- tetragonal Ti8SrBa7O24 (I4mm): DFT-r2SCAN hydrostatic pressure coefficient of the energy gap 7.1 meV/GPa, theoretical band gap volume deformation potential -0.84 eV, bulk modulus 117 GPa